Calculated properties

Q: What does GGA-PBEsol give for Zr2CoSi2 [C2/m, no. 12] (under uniaxial strain of -3% in the [100] direction)?
A: The lowest q = 0 optical phonon frequency ν_opt (minus sign if imaginary) is 100.8 1/cm.